{"compound": "a-SiO2/tungsten oxide/a-HfO2 heterostructure", "method": "r²SCAN", "remark": "a learned potential made the glass", "additional thickness [Å]": 4.42, "ΔE per cation vs. crystalline oxide [eV]": 0.203}
{"compound": "amorphous SiO2/HfO2 with an oxide layer of 50% Al and 50% Nb", "method": "r²SCAN", "remark": "a learned potential made the glass", "additional thickness [Å]": 2.68, "ΔE per cation vs. crystalline oxide [eV]": 0.207}